Task: estimate the DFT (r2SCAN) result for Zr5S4 in I4/m (at 5 GPa).
Answer: change in volume -4.746 %

Task: estimate the r2SCAN+D3(BJ) result for PI5 in P4/nmm (at 8 GPa).
Answer: change in volume -22.92 %

Q: What does hybrid DFT (HSE06) give for Al8As3Sb5 in R3m (at 8 GPa)?
A: The change in volume is -9.866 %.

Task: estimate the hybrid DFT (HSE06) result for the scandium gallium aluminum nitride Sc2GaAlN4 in P4/mmm (at 2.5 GPa).
Answer: change in volume -1.075 %